Calculated properties

## AgO3Pt (Fd-3m)
DFT-r2SCAN results
local magnetic moment on Ag: 0.17 μ_B
local magnetic moment on Pt: 0.20 μ_B
local magnetic moment on O: 0.18 μ_B